rock-salt PbSe [Fm-3m] by DFT-LDA -> cell volume (8 atoms) 220.4 Å³, volume per atom 27.55 Å³
CdHgSTe [R3m, No. 160] by PET-OMat-S+D3(BJ) (machine-learned potential) -> volume of the conventional unit cell (hexagonal axes) 362.4 Å³, number of formula units Z 3, volume per atom 30.20 Å³
GaN6Nb3 [F222, No. 22] by r2SCAN meta-GGA -> cell volume (80 atoms) 876.8 Å³, volume per atom 10.96 Å³
C4SiTa2Zr [P3m1, No. 156] by GGA-PBEsol -> volume of the unit cell (8 atoms) 107.5 Å³